Simulation summary

| formula | space group | system | theory | remark | association energy (Sr_Hf⁺¹ + Sr_Hf⁺¹ -> (Sr_Hf–Sr_Hf)⁺², energy released on pairing) [eV] |
|---|---|---|---|---|---|
| orthorhombic HfO₂ | Pca2₁, no. 29 | Sr_Hf–Sr_Hf pair | PBE0 | the host may rearrange around Sr_Hf–Sr_Hf(+2); the host may rearrange around Sr_Hf(+1) | 0.12 |